formula  space group  system  method  result
ErCuGe  P63mc  (10-10) surface, ending in CuGe over 2 Er  r²SCAN  displacement of surface copper atoms away from the middle of the slab -0.13 Å; displacement of surface germanium atoms away from the middle of the slab -0.04 Å
tetragonal La3Cu4P4O2 (101)  I4/mmm, No. 139  terminated by P over Cu and La  r²SCAN  displacement of surface phosphorus atoms away from the middle of the slab -0.07 Å
monoclinic Y5BiTe5 (101)  C2/m, No. 12  terminated by Y5BiTe5 over Y5BiTe5  r2SCAN+rVV10  displacement of surface bismuth atoms away from the middle of the slab 0.30 Å
Heusler Ni2MnSb (100)  -  terminated by a half layer of Ni over MnSb  r²SCAN  displacement of surface nickel atoms away from the middle of the slab -0.49 Å
monoclinic NbCo2B (010)  P21/c, No. 14  terminated by 2 Co over NbB  r²SCAN  displacement of surface cobalt atoms away from the middle of the slab -0.08 Å
monoclinic BaZrSiO5 (100)  C2/c, No. 15  terminated by O over O and BaZrSiO  r²SCAN  displacement of surface oxygen atoms away from the middle of the slab -0.17 Å
1T-HfSe2  P-3m1  (0001) surface, ending in Se over Hf  r2SCAN+rVV10  displacement of surface selenium atoms away from the middle of the slab 0.01 Å
Y3CuAl3  C2/m  (20-1) surface, ending in Y over Y and Y  r²SCAN  displacement of surface yttrium atoms away from the middle of the slab -0.27 Å